First-principles data

Calculations on Sc6Sn2CN in P4/mmm with DFT-r2SCAN yield a Re(ε) at 633 nm of 4.9 and an imaginary part of the dielectric function at 633 nm of 10. Calculations on Nd2Er3Te6 in C2/m with DFT-r2SCAN yield an unscreened plasma frequency ωp from the r²SCAN functional of 3.81 eV, a line resistivity at 8 nm linewidth and 300 K (square cross-section, r2SCAN) of 59.2 μΩ cm, a Ziman resistivity ρe-ph at T = 77 K (r²SCAN) of 8.75 μΩ cm, an electron transport lifetime τtr at 300 K (Drude model, r2SCAN) of 8.2 fs, a r2SCAN relative temperature coefficient of the electron-phonon resistivity, d(ln ρ)/dT, at 300 K of 0.343 % per K and a ρ_max/ρ_min over crystal directions in r2SCAN of 1.52.